Formula, Symmetry, Functional, Remark, Result
Bi4PdO7, C2/m, r2SCAN shifted to the HSE06 gap, -, theoretical onset energy in excess of the band gap Eg 1.17 eV; photon energy hν at the 10 per micron onset of direct absorption 3.14 eV; direct-transition absorption coefficient α(589 nm) 0.12 per μm; maximum theoretical PV efficiency for a 0.5-micrometer-thick absorber (direct absorption only) 7.4 %
BaMn2AsP, "I4mm, No. 107", r2SCAN shifted to the HSE06 gap, -, theoretical onset energy in excess of the band gap Eg 0.17 eV; photon energy hν at the 10 per micron onset of direct absorption 1.91 eV; direct-transition absorption coefficient α(589 nm) 18 per μm; maximum theoretical PV efficiency for a 0.5-micrometer-thick absorber (direct absorption only) 27.0 %
Na4Ba2SrAs4, Immm, r2SCAN+rVV10 shifted to the HSE06 gap, -, theoretical onset energy in excess of the band gap Eg 0.24 eV; photon energy hν at the 10 per micron onset of direct absorption 2.48 eV; direct-transition absorption coefficient α(589 nm) 6.9 per μm; maximum theoretical PV efficiency for a 0.5-micrometer-thick absorber (direct absorption only) 18.0 %
La2N2Se, "C2/c, No. 15", r2SCAN shifted to the HSE06 gap, -, theoretical onset energy in excess of the band gap Eg 0.27 eV; photon energy hν at the 10 per micron onset of direct absorption 2.81 eV; direct-transition absorption coefficient α(589 nm) 1.3 per μm; maximum theoretical PV efficiency for a 0.5-micrometer-thick absorber (direct absorption only) 22.7 %
Na3Dy2AcTe6, "C2/m, No. 12", r2SCAN+rVV10 shifted to the HSE06 gap, 4f levels left out, theoretical onset energy in excess of the band gap Eg 0.77 eV; photon energy hν at the 10 per micron onset of direct absorption 2.97 eV; direct-transition absorption coefficient α(589 nm) 0.00 per μm; maximum theoretical PV efficiency for a 0.5-micrometer-thick absorber (direct absorption only) 6.1 %
NiMnO(BO3), "Pc, No. 7", r2SCAN+U shifted to the HSE06 gap, -, theoretical onset energy in excess of the band gap Eg 0.33 eV; direct-transition absorption coefficient α(589 nm) 0.00 per μm; maximum theoretical PV efficiency for a 0.5-micrometer-thick absorber (direct absorption only) 12.6 %
ordered RbCaSb0.5P0.5, "P4mm, No. 99", r2SCAN+rVV10 shifted to the HSE06 gap, -, theoretical onset energy in excess of the band gap Eg 0.14 eV; photon energy hν at the 10 per micron onset of direct absorption 2.73 eV; direct-transition absorption coefficient α(589 nm) 0.00 per μm; maximum theoretical PV efficiency for a 0.5-micrometer-thick absorber (direct absorption only) 15.4 %
CaMg2MnSe4, "I4/mmm, No. 139", r2SCAN shifted to the HSE06 gap, -, theoretical onset energy in excess of the band gap Eg 0.63 eV; photon energy hν at the 10 per micron onset of direct absorption 3.32 eV; direct-transition absorption coefficient α(589 nm) 0.00 per μm; maximum theoretical PV efficiency for a 0.5-micrometer-thick absorber (direct absorption only) 4.9 %